First-principles data

formula  space group  theory  remark  result
λ-manganese dioxide  -  DFT-PBEsol  other calculations of this phase find no net moment  magnetic moment per formula unit 3.0 μB
spinel zinc aluminum selenide  -  DFT-r2SCAN  -  total magnetic moment per formula unit 0.00 μB
monoclinic AgHgSe  C2/m, No. 12  r2SCAN+rVV10  -  magnetic moment 0.00 μB/formula unit
hexagonal SmAuSn  P6₃mc, No. 186  DFT-PBEsol  other calculations of this phase find no net moment  total magnetic moment 5.59 μB per formula unit
hexagonal ScAlCO  P6₃mc, No. 186  PBE0  -  magnetic moment 0.00 μB per formula unit
rhombohedral Sr₃Cr₂O₈  R-3m, No. 166  DFT-PBEsol  -  magnetic moment 2.00 μB per formula unit
PbB2O3F2  P-3  r2SCAN+rVV10  -  total spin moment per formula unit 0.00 μB
rhombohedral Ca₅La₄C  R3m, No. 160  DFT-PBE  -  net moment 0.00 μB/formula unit